DFT results

Formula	Symmetry	Theory	Remark	Result
IrV3O9	C2/c, monoclinic	r²SCAN	-	conventional cell volume (Z = 4) 799.2 Å³
CsGeSbI6	P312, trigonal	LDA	doubtful: it relaxed to a cell whose proportions differ from the given one's by over 8%	unit cell volume 398.6 Å³; number of formula units Z 1
iridium	-	GFN1-xTB (tight binding)	-	cell volume V (4 atoms) 60.99 Å³
CuFe3S5	P1, triclinic	r²SCAN	-	cell volume V 177.8 Å³; number of atoms in the cell 9